HSE06 hybrid DFT gives InAlB₂P₄ (space group Pmm2, no. 25) (P = 2.5 GPa) (remark: without LO-TO splitting) a highest phonon wavenumber at q = 0 (without LO–TO splitting) of 690 cm-1.

DFT (PBEsol) gives Al₃W₂Mo (space group P2/m, no. 10) a V/N of 15.3 Å^3/atom.

r2SCAN+U predicts that Cu₃CdTi₄O₁₂ (space group Im3̄, no. 204) has a ΔE_hull of 25 meV/atom and a ρ_calc of 5.63 g cm⁻³.

r2SCAN+rVV10 predicts that Fm-3m ZrN(100) on P-31m Ta2N(10-10) has an ideal work of separation (W_sep) of 2.83 J/m2, a d_min (film–substrate) of 2.22 angstrom and a work function of ZrN minus that of Ta₂N of -2.15 eV.